Simulation summary

Al2Si4Se11 (space group P-1) by rev-vdW-DF2 => conventional cell volume (Z = 1) 471.6 Å³
cubic BaPtGe (space group P2<sub>1</sub>3) by PET-OMAD-S (machine-learned potential) => cell volume 305.9 Å³, number of atoms in the cell 12
monoclinic Sc<sub>2</sub>AlInN<sub>4</sub> (space group C2) by PBEsol => unit cell volume 348.8 Å³, number of formula units Z 4
trigonal WSSe (space group P-3m1) by r²SCAN+rVV10 => volume of the unit cell 118.1 Å³, number of formula units Z 2
hexagonal CdYZn<sub>4</sub> (space group P6/mmm) by AM05 => unit cell volume (Z = 1) 106.6 Å³
orthorhombic Ba<sub>4</sub>SrAu<sub>2</sub>S<sub>4</sub>O<sub>4</sub> (space group Immm) by MACE-MPA-0 (machine-learned potential) => unit cell volume 701.8 Å³, number of atoms in the cell 30, volume per atom 23.39 Å³
orthorhombic BaSrIn<sub>2</sub>N<sub>2</sub> (space group Imma) by PET-OMAD-S (machine-learned potential) => unit cell volume 525.1 Å³, number of formula units Z 4
monoclinic FeTaO<sub>4</sub> (space group P2/c) by PBE => unit cell volume 151.9 Å³, number of formula units Z 2, volume per atom 12.66 Å³
trigonal ZrPd<sub>3</sub>In<sub>2</sub> (space group P-3m1) by r2SCAN => unit-cell volume 212.9 Å³, number of atoms in the cell 12
tetragonal CdCo<sub>3</sub>Al<sub>2</sub> (space group P4/mmm) by r2SCAN => volume of the conventional unit cell (Z = 1) 73.94 Å³
monoclinic MgH<sub>2</sub>F<sub>4</sub> (space group C2/m) by r²SCAN+rVV10 => volume of the conventional unit cell 132.3 Å³, number of formula units Z 2, volume per atom 9.450 Å³
D024 ZrPd<sub>3</sub> by BLYP => cell volume (16 atoms) 275.2 Å³
orthorhombic TiTaSiGe (space group Pmmm) by PET-OMAD-S (machine-learned potential) => unit cell volume 124.2 Å³, number of atoms in the cell 8
cubic MnAs<sub>2</sub> (space group Pa-3) by r2SCAN => volume of the conventional unit cell (12 atoms) 223.1 Å³
MgAg2Sn (space group P4/mmm) by PET-OMAD-S (machine-learned potential) => volume of the unit cell 75.57 Å³, number of formula units Z 1, volume per atom 18.89 Å³
rhombohedral Na<sub>3</sub>Ag<sub>3</sub>Sb<sub>2</sub> (space group R-3m) by r2SCAN => cell volume (hexagonal axes, 24 atoms) 621.2 Å³, volume per atom 25.88 Å³
hexagonal HfNbCS (space group P-6m2) by PBEsol => cell volume (Z = 2) 111.0 Å³
orthorhombic Sc<sub>2</sub>WN<sub>4</sub> (space group Fddd) by MACE-MPA-0+D3(BJ) (machine-learned potential) => cell volume V (56 atoms) 720.8 Å³
Li3CuGa4Si8O24 (space group C2) by HSE06 => volume of the unit cell (80 atoms) 823.2 Å³
rhombohedral ZnHgSTe (space group R3m) by PBE => volume of the unit cell (hexagonal axes) 337.7 Å³, number of formula units Z 3, volume per atom 28.14 Å³
tetragonal YSi<sub>2</sub>TaO<sub>8</sub> (space group I-4m2) by r²SCAN+D3(BJ) => unit cell volume 262.5 Å³, number of atoms in the cell 24, volume per atom 10.94 Å³
tetragonal Cu<sub>2</sub>FeCl<sub>4</sub> (space group I-42m) by HSE06 => conventional cell volume 330.3 Å³, number of atoms in the cell 14
LaAuO3 (space group P21/m) by optB88-vdW => unit cell volume (Z = 2) 159.6 Å³
Ta2H (space group C222) by r2SCAN => volume of the conventional unit cell 385.5 Å³, number of atoms in the cell 30
triclinic C<sub>10</sub>H<sub>12</sub>N<sub>2</sub>O<sub>8</sub>S<sub>2</sub> (space group P-1) by rVV10 => cell volume (Z = 1) 349.7 Å³
rhombohedral Cd<sub>2</sub>SeTe (space group R-3m) by HSE06 => unit cell volume (hexagonal axes) 610.9 Å³, number of formula units Z 6, volume per atom 25.46 Å³
orthorhombic SrMgCl<sub>4</sub> (space group Cmmm) by SevenNet-0 (machine-learned potential) => cell volume V 337.5 Å³, number of formula units Z 2
MnP-type PdSi (space group Pnma) by PBEsol => volume of the unit cell 116.3 Å³, number of formula units Z 4
monoclinic Tl<sub>2</sub>Cr<sub>2</sub>O<sub>7</sub> (space group C2/c) by r²SCAN+rVV10 => cell volume V (Z = 4) 706.6 Å³, volume per atom 16.06 Å³
monoclinic ordered InAs<sub>0.5</sub>Sb<sub>0.5</sub> (space group Cm) by MACE-MPA-0 (machine-learned potential) => cell volume (8 atoms) 262.9 Å³
monoclinic Bi<sub>2</sub>AuO<sub>4</sub>I (space group C2/m) by optB86b-vdW => volume of the conventional unit cell 301.4 Å³, number of atoms in the cell 16
tetragonal Fe<sub>2</sub>RhIr<sub>9</sub> (space group P4/mmm) by r2SCAN => unit cell volume 166.7 Å³, number of atoms in the cell 12